compound  space group  theory  bulk modulus [GPa]
CdMg3S3Se  R3m  PBEsol  56
Ge$_2$LaRh$_2$  P4/nmm  r2SCAN  140
Si$_2$Th$_3$  P4/mbm  r2SCAN  92
PtSc$_2$  Pnma  r2SCAN  97
AlCoLa$_2$Mg  P4/mmm  r2SCAN  51
CoSbTe  Pmn2$_1$  r2SCAN  100
Ag$_3$Ge$_5$P$_6$  I$\bar{4}$3m  r2SCAN+rVV10  77
BaFMgP  P4/nmm  r2SCAN  52